formula; space group; theory; bulk modulus [GPa]
Ca2FeAlPO3; P4/nmm; r²SCAN; 109
Fr3WH7; Fmm2; r²SCAN; 20
inverse trirutile Cr2WO6; P42/mnm; r²SCAN+rVV10; 239
Zr5CuBi3; P6_3/mcm; r²SCAN; 111